| crystal | space group | functional | result |
|---|---|---|---|
| Zr6PdGa | Pm-3 | DFT (r2SCAN) | states at the Fermi level per eV per atom of its element (Zr 4d) 1.29; states at the Fermi level per eV per atom of its element (Pd 4d) 0.19; states at the Fermi level per eV per atom of its element (Ga 4s) 0.038; states at the Fermi level per eV per atom of its element (Ga 4p) 0.18 |
| CuGe2Sc2 | C2/m, monoclinic | DFT (r2SCAN) | states at the Fermi level per eV per atom of its element (Sc 3d) 0.81; states at the Fermi level per eV per atom of its element (Cu 3d) 0.096; states at the Fermi level per eV per atom of its element (Ge 4s) 0.017; states at the Fermi level per eV per atom of its element (Ge 4p) 0.18 |